Calculated properties

MACE-MPA-0 (machine-learned potential) predicts that In7P4Sb3 in R3m, no. 160 has a cell volume (hexagonal axes) of 1279 Å³ and a number of atoms in the cell of 42.
PBE+D3(BJ) gives TaSnS4 in P2/m, no. 10 a cell volume of 127.7 Å³ and a number of atoms in the cell of 6.
SCAN+rVV10 gives RbGaGeCl6 in P312, no. 149 a cell volume (9 atoms) of 265.0 Å³.
r2SCAN meta-GGA gives Ta5Cr4Ru in P4/mmm a cell volume (Z = 1) of 149.6 Å³.
DFT (PBEsol) gives fluorite-type CoSi2 in Fm-3m a cell volume of 149.9 Å³ and a number of atoms in the cell of 12.
r2SCAN meta-GGA gives Cr2MnZn in P4mm, no. 99 a cell volume of 56.32 Å³ and a number of formula units Z of 1.
PET-OMAD-S (machine-learned potential) gives KLaTi2O6 in P4/mmm a cell volume of 118.8 Å³ and a number of formula units Z of 1.
AM05 predicts that BeHg2Zn2O5 in C2/m has a cell volume (Z = 2) of 234.9 Å³ and a volume per atom of 11.74 Å³.
DFT (PBEsol) gives Ag3Ni3In2Sb2 in Pmm2, no. 25 a cell volume (10 atoms) of 187.4 Å³.
HSE06 hybrid DFT gives CuIn in P63/mmc, no. 194 a cell volume (4 atoms) of 76.49 Å³.
r2SCAN meta-GGA predicts that Li2InBS4 in Ama2, no. 40 has a cell volume (Z = 4) of 601.1 Å³ and a volume per atom of 18.79 Å³.
HSE06 hybrid DFT predicts that Rh2AgCu3 in P4/mmm, no. 123 (remark: doubtful) has a cell volume of 82.08 Å³ and a number of formula units Z of 1.
MACE-MPA-0 (machine-learned potential) gives RbRuO3 in R-3m, no. 166 a cell volume (hexagonal axes, Z = 6) of 481.9 Å³ and a volume per atom of 16.06 Å³.
r2SCAN meta-GGA gives V2Zn2C in R-3m, no. 166 a cell volume (hexagonal axes, Z = 3) of 185.7 Å³.
PBE+D3(BJ) gives Zn2SSe in P-4m2, no. 115 a cell volume of 84.28 Å³ and a number of formula units Z of 1.
DFT (PBE) predicts that RuB4 in Pnnm, no. 58 has a cell volume of 82.48 Å³, a number of formula units Z of 2 and a volume per atom of 8.248 Å³.
SevenNet-0 (machine-learned potential) gives ZnAlBTe4 in I-4, no. 82 a cell volume (14 atoms) of 407.6 Å³.
DFT-LDA gives Si5Ge4Sn in R3m, no. 160 a cell volume (hexagonal axes) of 664.5 Å³ and a number of formula units Z of 3.
PET-MAD-S 1.6 (machine-learned potential) predicts that ScAuGa in Pnma, no. 62 has a cell volume of 218.7 Å³ and a number of atoms in the cell of 12.
r2SCAN+rVV10 gives Li4CdP2 in Cc, no. 9 a cell volume (28 atoms) of 434.6 Å³.
DFT-LDA predicts that CdHg2S3 in Imm2, no. 44 has a cell volume of 295.8 Å³, a number of formula units Z of 2 and a volume per atom of 24.65 Å³.
r2SCAN+SOC gives RbRaF6 in Pm-3 a cell volume (Z = 1) of 139.1 Å³ and a volume per atom of 17.39 Å³.
optB88-vdW+U predicts that Ba2UMnO6 in Fm-3m, no. 225 (remark: doubtful: the cell isn't fully relaxed) has a cell volume of 593.9 Å³ and a number of formula units Z of 4.
DFT (PBEsol) gives BiVF6 in R-3, no. 148 (remark: doubtful: two programs disagree under PBEsol) a cell volume (hexagonal axes, 24 atoms) of 380.2 Å³ and a volume per atom of 15.84 Å³.